{"formula": "Ba₂Sb", "sg": "I4/mmm", "xc": "r2SCAN+rVV10", "Ba 5d partial density of states at the Fermi level per eV per Ba atom": 0.56, "Sb 5s partial density of states at the Fermi level per eV per Sb atom": 0.007, "Sb 5p partial density of states at the Fermi level per eV per Sb atom": 0.043}
{"formula": "Ba₂AuInTe₅", "sg": "Cmc2₁", "xc": "r2SCAN+rVV10", "Ba 5d partial density of states at the Fermi level per eV per Ba atom": 0.074, "Au 5d partial density of states at the Fermi level per eV per Au atom": 0.17, "In 5s partial density of states at the Fermi level per eV per In atom": 0.032, "In 5p partial density of states at the Fermi level per eV per In atom": 0.018, "Te 5s partial density of states at the Fermi level per eV per Te atom": 0.009, "Te 5p partial density of states at the Fermi level per eV per Te atom": 0.22}
{"formula": "Ca₄YPd₅", "sg": "P4/mmm", "xc": "r2SCAN", "Ca 3d partial density of states at the Fermi level per eV per Ca atom": 0.26, "Y 4d partial density of states at the Fermi level per eV per Y atom": 0.60, "Pd 4d partial density of states at the Fermi level per eV per Pd atom": 0.13}
{"formula": "Au3Ge2Sb2", "sg": "P-1", "xc": "r2SCAN", "Au 5d partial density of states at the Fermi level per eV per Au atom": 0.10, "Ge 4s partial density of states at the Fermi level per eV per Ge atom": 0.064, "Ge 4p partial density of states at the Fermi level per eV per Ge atom": 0.48, "Sb 5s partial density of states at the Fermi level per eV per Sb atom": 0.044, "Sb 5p partial density of states at the Fermi level per eV per Sb atom": 0.45}